According to r²SCAN+rVV10, a self-trapped hole in Mg2Cd3Se5 in I-4m2 (remark: no self-trapped carrier was found) has a polaron binding energy of 0.00 eV.
At the r²SCAN+rVV10 with HSE06 band edges level, Fe on Li's site in CsLiHgTe2 in I-4m2 (remark: further charges may be stable) shows a no. of unpaired electrons for defect charge +2 of 5, a no. of unpaired electrons for defect charge +1 of 4 and a no. of unpaired electrons for defect charge 0 of 3.
According to r²SCAN+rVV10, Ca3InSb3 in Pnma has a VB1–VB2 splitting of 0.01 eV.
At the r²SCAN+rVV10 level, BiAlSe in #11 shows a linear pressure coefficient of Eg of -158 meV/GPa, a computed V(dE_g/dV) of 2.73 eV, a computed derivative of the smallest direct gap with respect to ln V of 1.24 eV and a bulk modulus B of 17.3 GPa.
According to r²SCAN+rVV10, Y6IrBr10 in #2 has a valence band effective density of states Nv at room temperature of 5.6e+19 cm^-3, an energy separation to the next valence band of the same spin of 0.18 eV and an energy distance to the opposite-spin VBM of 0.07 eV.
At the HSE06 + spin-orbit coupling level, the AlGaN (68.75% Al)/AlN heterojunction on Al0.75Ga0.25N(0001) (remark: this method failed a lab check: barrier for holes) shows a valence band discontinuity ΔEv (positive if higher in Al0.6875Ga0.3125N) of 0.182 eV.
At the r²SCAN+rVV10 level, glassy Hf-Al-Zr-O-N (cation ratio Hf:Al:Zr = 70:22:8, N/(N+O) = 0.3) (remark: a learned potential made the glass) shows a Cahill-Pohl lower limit to the thermal conductivity at room temperature of 1.0 W/m-K, a high-T Cahill-Watson-Pohl minimum thermal conductivity of 1.1 W/m-K, a speed of sound (longitudinal) of 5.28 km s⁻¹ and a vT of 2.76 km s⁻¹.
According to r²SCAN+rVV10, Na3Ba3BiAs2 in #189 has a modulus of rigidity of 22.8 GPa, a tensile modulus of 55.3 GPa, a Poisson's ratio σ of 0.21, a theoretical density of 4.89 g/cc, a bulk modulus B of 31.6 GPa and a universal elastic anisotropy (AU) of 0.13.
At the DFT (r2SCAN) level, BaRhIn2 in Cmcm shows a plasma frequency of 3.9 eV, an RMS Fermi speed of 0.59 ×10⁶ m/s, a spin-summed density of states at the Fermi energy of 0.44 per eV per atom, a dimensionless electron–phonon coupling (EPC) strength λ of 0.38, a λtr of 0.38 and a median phonon energy weighted by α_tr²F(ω)/ω of 10 meV.
According to DFT (r2SCAN), Na2Ca2IrO6 in #12 has a largest on-site spin moment (sphere-integrated) of 1.20 Bohr magnetons.
According to r²SCAN with HSE06's shift, glassy Al-Zr-Hf-Y-O-N (cation ratio Al:Zr:Hf:Y = 59:26:10:5, N/(N+O) = 0.26) (remark: a learned potential made the glass) has a computed Tauc gap of 3.84 eV and a RI at 633 nm of 2.048.
At the r²SCAN+rVV10 level, KTlCl4 in #88 shows an energy above hull (E_hull) of 0.0 meV atom⁻¹, a cohesive energy of the solid of 2.84 eV atom⁻¹, a theoretical density of 3.62 g/cc and a heat of formation with spin-orbit effects included of -1.414 eV atom⁻¹.
According to HSE03, CrMoN2 in #123 (remark: doubtful: the run may have ended in a false, metastable or unconverged electronic or spin state) has a net magnetic moment μ of 0.32 μ_B/atom.
At the r²SCAN+rVV10 level, BaCaN in #156 shows an absorption cross section per unit volume of a small sphere in water from 400 to 700 nm of 8.7 μm²/μm³ and an absorption cross section per unit volume of a small sphere in water from 700 to 1350 nm of 11 μm²/μm³.
According to r²SCAN+rVV10, 3R-Ta2CS2 in R-3m has a modulus of rigidity of 48.3 GPa, a tensile modulus of 120 GPa, a Poisson's ratio σ of 0.24, a theoretical density of 9.12 g/cc, a bulk modulus B of 54.8 GPa and a universal elastic anisotropy (AU) of 7.3.
At the r²SCAN+U level, TlNi(BO3)2 in #148 shows an energy above hull (E_hull) of 48 meV atom⁻¹, a theoretical density of 6.37 g/cc and a heat of formation with spin-orbit effects included of -1.759 eV atom⁻¹.
According to rev-vdW-DF2, cesium thiocyanate (CsSCN) in #62 has an elastic stiffness c33 of 30.6 GPa, an elastic stiffness c44 of 2.7 GPa and an elastic stiffness c66 of 3.7 GPa.
At the DFT (PBEsol) level, GdFeNi2 in #166 shows a lowest principal resistivity ρ_min at room temperature (phonon scattering only) of 47.12 micro-ohm cm, an average phonon-limited current spin polarization of -79 %, a magnitude of the mean spin polarization P of the phonon-limited conductivity of 79 % and a maximum spin polarization of the phonon-limited current over all directions of 80 %.
According to DFT (r2SCAN), Gd3YO in #221 (at a pressure of 0.5 GPa) has a D(E) averaged from about 0.2 eV below to about 0.2 eV above EF of 0.728 states/eV per atom, a spin polarisation near the Fermi level of 27.79 % and a maximum local spin moment of 7.177 Bohr magnetons.
According to DFT (PBEsol), BaCu2Si in #194 has an electron-phonon resistivity at 300 K of 22.8 micro-ohm cm.
At the r²SCAN + spin-orbit coupling level, electrons as charge carriers in Ba3PtAl10O20 in #12 (remark: The electrons are so heavy that they may hop rather than move in bands, which the calculation assumes) shows a maximum S²σ/τ at room temperature of 0.56 ×10¹⁰ W/(m K² s), a maximum S²σ/τ at 600 K of 0.40 ×10¹⁰ W/(m K² s) and a maximum S²σ/τ at 900 K of 0.53 ×10¹⁰ W/(m K² s).
According to DFT (PBEsol), Ni3Au3Sn2 in #6 (ε_biax = -0.8% in the (001) plane) has an atomic volume of 15.4 Å3/atom.
According to DFT (r2SCAN), Hf2Ir5Pt in #55 has an ε″ (interband, 0.5 eV) of 78, an ε″ (interband, 0.75 eV) of 31, an ε″ (interband, 1 eV) of 34, an ε″ (interband, 1.25 eV) of 35, an ε″ (interband, 1.5 eV) of 27 and an ε″ (interband, 2 eV) of 18.
According to r²SCAN shifted to the HSE06 gap, CsY(SO4)2 in #147 has a long-wavelength refractive index of 1.55, an electronic dielectric constant of 2.40, a real part of the complex refractive index at 589 nm of 1.56, a birefringence in the long-wavelength limit of 0.013, a 589 nm birefringence of 0.013 and a reciprocal dispersive power of 71.